DFT results

According to r²SCAN+rVV10, Cs3 F1 Te1 (1 0 0) in Pm-3m, No. 221 has a γ_surf of 0.34 J/m^2.
At the DFT (r2SCAN) level, the (001) surface of Cu2Hg3Ga2S2Cl6 in P-1 shows a γ_surf of 0.04 J/m^2.